{"formula": "Ga₄As₃P", "sg": "P-43m, No. 215", "case": "at 300 K", "xc": "DFT-r2SCAN", "median free path (heat carriers) [nm]": 350, "median speed (heat carriers) [km/s]": 2.8, "median lifetime (heat carriers) [ps]": 110}
{"formula": "Al₁₁O₁₅N", "sg": "P1, No. 1", "xc": "r²SCAN with HSE06 band edges", "p type limit above valence band [eV]": 3.21, "n type limit below conduction band [eV]": 1.54}
{"formula": "SnAuBaTe₃", "sg": "P2₁/m, No. 11", "xc": "r²SCAN+rVV10", "states at the Fermi level [per eV per atom]": 0.35}
{"formula": "Be₂Si₂AsP₃", "sg": "C2, No. 5", "case": "at 300 K", "xc": "DFT-r2SCAN", "lattice thermal conductivity [W/(m K)]": 82, "isotopically pure lattice thermal conductivity [W/(m K)]": 83, "lattice thermal conductivity in 100 nm grains [W/(m K)]": 21, "lattice thermal diffusivity [mm²/s]": 45, "isochoric heat capacity [MJ/(m³ K)]": 1.84, "heat capacity weighted anharmonic linewidth percent of frequency": 0.24}
{"formula": "K3AlO3", "sg": "C2/m", "xc": "DFT-r2SCAN", "nearest neighbours (Al–O) [Å]": 1.75, "nearest neighbours (K–O) [Å]": 2.55}
{"formula": "SrMo₀.₇₅Co₀.₂₅O₃", "sg": "P4/mmm, No. 123", "case": "random solid solution", "xc": "r²SCAN+U", "remark": "The cell didn't keep the structure that is given, since the atoms of one kind of site moved 0.19 Å together, so its values are those of a distorted form; One of its two starts of the spins gave no result, and may have been far lower, so its energies are only upper limits", "mean sizes of spin moments in atomic spheres (Co) [μB]": 2.53, "mean sizes of spin moments in atomic spheres (Mo) [μB]": 0.64}
{"formula": "iridium disulfide (IrS₂)", "sg": "Pnma, No. 62", "case": "at 300 K", "xc": "DFT-r2SCAN", "lattice thermal conductivity within one 100 nm grain (a) [W/(m K)]": 5.2, "lattice thermal conductivity within one 100 nm grain (b) [W/(m K)]": 24, "lattice thermal conductivity within one 100 nm grain (c) [W/(m K)]": 6.5}
{"formula": "ZnAu₄AgMg₂", "sg": "P4/mmm, No. 123", "xc": "PBEsol + spin-orbit coupling", "phonon energy below which half of the resistivity at 77 K lies [meV]": 7.1}
{"formula": "Cu₄CoW", "sg": "F-43m, No. 216", "xc": "DFT-PBEsol", "volume [Å³ per atom]": 11.8}
{"formula": "Ga₃MgGeN₅", "sg": "C222₁, No. 20", "case": "temperature: 300", "xc": "Boltzmann equation in PET-MAD, on a structure that the potential relaxed and DFT didn't", "share of the heat-carrying phonons' scattering that is by four-phonon collisions at 300 K by the Boltzmann equation in a learned potential [%]": 2.7, "free path beyond which half of the heat is carried at 300 K by the Boltzmann equation in a learned potential [nm]": 299.9, "lattice thermal conductivity along a at 300 K by the Boltzmann equation in a learned potential [W/(m K)]": 75.31, "lattice thermal conductivity along b at 300 K by the Boltzmann equation in a learned potential [W/(m K)]": 92.97, "lattice thermal conductivity along c at 300 K by the Boltzmann equation in a learned potential [W/(m K)]": 95.09}
{"formula": "VNi4Zn", "sg": "C2/m", "xc": "DFT-r2SCAN", "field gradient Vzz (V) [×10²¹ V/m²]": -0.44, "field gradient's asymmetry (V)": 0.71, "quadrupole coupling size (V) [MHz]": 0.548, "highest NQR line (V) [MHz]": 0.111, "field gradient Vzz (Zn) [×10²¹ V/m²]": 2.67, "field gradient's asymmetry (Zn)": 0.22}
{"formula": "InPdRh₂B", "sg": "P4/mmm, No. 123", "xc": "DFT-r2SCAN", "formation energy [eV per atom]": -0.45}